Computed values

| formula | symmetry | system | functional | calculated minimum direct energy gap [eV] |
|---|---|---|---|---|
| SnAg2CaSe4 | No. 82 | - | TASK | 1.643 |
| ScSb3Se4Te2 | No. 6 | two-dimensional crystal, 1 layer thick | MVS | 1.558 |
| Zn4P6N12S | No. 217 | - | DFT-PBEsol | 4.400 |
| Na3PSe4 (sodium tetraselenophosphate) | No. 31 | at the lattice parameters of Ag3PSe4 | GW (G₀W₀@r2SCAN) | 3.108 |